Fe4Si4U (space group I4/m), (001) plane strained biaxially by +2.4%
functional: r2SCAN
remark: not the ground state; doubtful
volume: 14.7 Å^3/atom

Be5LiPd6 (space group Immm)
functional: r2SCAN
lightness (L*): 79
CIELAB red-green coordinate a*: 1
b* (CIELAB color): 3
colour coordinate C* (CIELAB): 3

argon (space group Pm-3n), under 3 GPa pressure
functional: HSE06+D3
calculated energy gap: 10.30 eV
measured: Ar (solid, Fm-3m) at ambient pressure: band gap 14.3 eV (solid, not at room temperature)

Cr3FePd12 (space group P4/mmm)
functional: r2SCAN
total magnetic moment per atom: 0.00 μB/atom

CLiNiO7S (space group P21)
functional: r²SCAN+U shifted to the HSE06 gap
calculated excess of the optical onset over the energy gap: 0.07 eV
direct absorption onset at α = 10 μm⁻¹: 2.22 eV
589 nm absorption coefficient due to k-conserving transitions: 0.00 per μm
ideal solar cell efficiency η (thickness L = 0.5 μm, direct absorption): 18.8 %

AuRuY2 (space group P4/mmm)
functional: r2SCAN
Fermi-level DOS including spin-orbit effects: 0.52 per eV per atom

BeHgS2 (space group I-42d)
functional: HSEsol
clamped-ion dielectric permittivity ε(∞): 6.35
minimum optical phonon frequency at q = 0: 49 cm^-1
ω_max(Γ) with LO–TO splitting: 589 cm^-1

MgScAgNi (space group F-43m), on the lattice of MgScPdNi
functional: PBEsol
softest optical mode frequency at q = 0 (negative if unstable): 114.9 cm^-1

TiTaPt2 (space group P4/mmm)
functional: r2SCAN
real part of the dielectric constant at a wavelength of 633 nm: -10
imaginary permittivity ε″ at 633 nm: 25

Bi2Ca4O9 (space group P-3c1)
functional: r2SCAN
density: 5.53 g/cm3
E_hull (compound itself excluded from the hull): 7 meV per atom
cohesive energy per atom: 4.82 eV atom⁻¹

O6PuU2 (space group Immm)
functional: r²SCAN+U
U spin moment magnitude (with SOC): 1.54 μB
Pu spin moment magnitude (with SOC): 3.66 μB
net μ_spin (SOC): 7.64 μB per formula unit

Al2Au2LaZn (11-20) surface (space group P-3m1), 6.6 Å thick
functional: WC
remark: doubtful: it includes the strain energy of another functional's geometry
surface formation energy: 1.35 J/m^2

GaSb, Hf migration by the interstitial mechanism, zinc-blende, charge +1, unpaired electrons: 3
functional: r2SCAN
remark: If the spin changes on the way, to 1 unpaired electrons, the barrier in r2SCAN could be as low as 1.19 eV
3D migration barrier: 1.57 eV

BaIn3Pt (100) surface (space group P4/nmm), 9.6 Å thick
functional: HSE12s
E_vac − E_F: 3.58 eV

F9OP (space group P63)
functional: r²SCAN+rVV10
total magnetic moment per atom: 0.00 μB/atom

ordered Sr0.5Ca0.5O (space group R-3m)
functional: r2SCAN
elastic constant C13: 60.56 GPa
elastic constant C33: 194.1 GPa
elastic constant C44: 72.65 GPa
Poisson's ratio (Voigt–Reuss–Hill average): 0.230
v_L (polycrystal): 6.754 km s⁻¹
polycrystalline shear wave velocity: 3.999 km s⁻¹

pyrite-type nickel diphosphide
functional: r2SCAN
interband absorption edge: 0.51 eV
solar absorptance of an opaque sample: 45 %
visible light transmission (VLT) through a 10 nm film: 12 %
avg. Im ε_inter for λ from 800 to 2500 nm: 10

CaO12Pd3V4 (211) surface (space group Im-3), outermost layer O, subsurface PdV (out of CaPdV2) and O
functional: r2SCAN
E_vac − E_F: 5.33 eV

AuSbSe (space group Cm), T/K = 300
functional: r²SCAN+rVV10
frequency at which the normalised accumulated lattice thermal conductivity for 100 nm crystallites reaches 50%: 46 cm^-1
frequency at which the normalised accumulated lattice thermal conductivity for 100 nm crystallites reaches 90%: 73 cm^-1

AlNi6Ta (space group P4/mmm)
functional: r2SCAN
DOS at the Fermi level: 0.13 per eV per atom

AgCl6CrMn (space group P-31c)
functional: HSE06
largest absolute integrated magnetization in any Mn atomic sphere: 4.50 μB
largest absolute integrated magnetization in any Cr atomic sphere: 2.79 μB

film of hexagonal Ru(10-10) on rhombohedral RbHoS2(10-14), coincidence cell 2
functional: r²SCAN+rVV10
closest atomic contact across the interface: 2.35 angstrom
interfacial dipole: 1.89 eV

CuGa6Sr (space group P4/mmm)
functional: r2SCAN
rigidity modulus: 34.4 GPa
elastic modulus (E): 88.4 GPa
Poisson's ratio: 0.28
density: 6.26 g/cm3
inverse volume compressibility: 67.8 GPa
universal anisotropy index A^U: 0.16

Br3EuTl (space group Cmcm)
functional: r²SCAN+rVV10
Eu atomic magnetic moment μ(Eu): 6.88 μB